| crystal | space group | system | functional | remark | ΔE$_{sub}$ [eV] |
|---|---|---|---|---|---|
| Ti$_2$GeN | #166 | $\mathrm{Si_{Ge}}$, 1 in every 7 substituted | HSE | - | 0.07 |
| Mg8SiGe3 | Pm-3m | P substituting for Ge, 1 in 6 | GGA-PBEsol | - | -0.45 |
| Cd$_5$ZnSe$_5$Te | #1 | $\mathrm{S_{Se}}$ (site 2 of 5), 1 in every 10 substituted | HSE | doubtful: it includes the strain energy of another functional's geometry | 0.03 |
| tavorite LiCoSO$_4$F | - | $\mathrm{Fe_{Co}}$ (site 1 of 2), 1 in every 4 substituted | r2SCAN+rVV10 | - | -0.35 |
| La$_5$AgPb$_3$ | #193 | $\mathrm{Sr_{La}}$ (14-fold site), 1 in every 20 substituted | r2SCAN+SOC | doubtful: it includes the strain energy of another functional's geometry | 0.07 |
| YbNi$_4$B | #191 | $\mathrm{Pd_{Ni}}$ (6-fold site), 1 in every 24 substituted | GGA-PBEsol | - | -0.38 |
| LiBr | #136 | $\mathrm{Se_{Br}}$, 1 in every 16 substituted | PBEsol+D3(BJ) | doubtful: it includes the strain energy of another functional's geometry | 3.33 |
| AgBi$_3$O$_4$Br$_2$ | #38 | $\mathrm{Ge_{Bi}}$ (site 2 of 3), 1 in every 9 substituted | r²SCAN | - | 0.81 |